Calculated properties

r2SCAN+U run on PuAg2CsBr6 (P-1) finished: calculated band gap with SOC = 1.77 eV
CHGNet 0.3.0+D3(BJ) (machine-learned potential) run on ZnMgSSe (R3m), (10-10) biaxial strain, ε = -2% finished: V/N = 22 Å³ per atom
DFT-r2SCAN run on Sr8Cu3In4N5 (Immm), neutral Cu vacancy, site 2a at 0 0 0, Cu-rich finished: unrelaxed defect formation energy = 1.18 eV, change in total magnetization = 0.0 Bohr magnetons
DFT-r2SCAN run on Ga5Ag3 (Pmm2) finished: V/N = 17 Å³ per atom
r2SCAN+rVV10 run on LiAsTe2 (Cc) finished: Vzz(Li) = 0.065 ×10²¹ V/m², EFG asymmetry (Li) = 0.25, absolute value of eQV_zz/h at the lithium nucleus = 0.063 MHz, highest nuclear quadrupole resonance frequency of lithium = 0.032 MHz, Vzz(As) = -11.7 ×10²¹ V/m², EFG asymmetry (As) = 0.36
DFT-r2SCAN run on Na2ZnP2O7 (P42/mnm) (remark: has imaginary modes) finished: optical dielectric constant = 2.40, refractive index (RI) = 1.55, birefringence Δn = 0.072, reflectivity below the band gap = 0.047, electronic polarizability = 11.6 Å³ per formula unit, largest ωLO among the polar modes = 1235 cm⁻¹
DFT-r2SCAN run on SnCu3(11-20) (P63/mmc), 13.7 Å thick finished: density of states N(E) averaged over approximately EF ± 0.2 eV = 0.321 states/eV per atom
r2SCAN+rVV10 run on monoclinic As2Se3 finished: elastic constant C44 = 12.4 GPa, elastic constant C55 = 28.4 GPa, elastic constant C66 = 5.0 GPa, elastic constant C15 = -1.0 GPa, elastic constant C25 = 1.7 GPa, elastic constant C35 = -1.2 GPa